r2SCAN run on intermetallic Au6Al2Sn (space group C2/m, monoclinic) finished: color coordinate L* = 87, a* value = 2, CIE b* = 3, CIELAB chroma C* = 4
r2SCAN run on nickel platinum boride (Ni3Pt4B2) (space group C2/m, monoclinic) finished: color coordinate L* = 81, a* value = 1, CIE b* = 4, CIELAB chroma C* = 4
r2SCAN run on intermetallic SrMg2Pd2 (space group I4/mmm, tetragonal) finished: color coordinate L* = 86, a* value = 0.00, CIE b* = 11, CIELAB chroma C* = 11
r2SCAN run on ordered Ba0.5Sr0.5Pt (space group Amm2, orthorhombic) finished: color coordinate L* = 71, a* value = 0.00, CIE b* = -3, CIELAB chroma C* = 3
r2SCAN run on intermetallic Y3NiIn2Ga3 (space group P-62m, hexagonal) finished: color coordinate L* = 77, a* value = -5, CIE b* = 2, CIELAB chroma C* = 5
r2SCAN run on Mg2PdPt (space group I4/mmm) finished: color coordinate L* = 84, a* value = 0.00, CIE b* = 8, CIELAB chroma C* = 8
r2SCAN run on intermetallic YMg2Ga2 (space group I4/mmm, tetragonal) finished: color coordinate L* = 81, a* value = 1, CIE b* = 9, CIELAB chroma C* = 9
r2SCAN run on intermetallic BaMgAg2 (space group R-3m, rhombohedral) finished: color coordinate L* = 85, a* value = -1, CIE b* = 12, CIELAB chroma C* = 12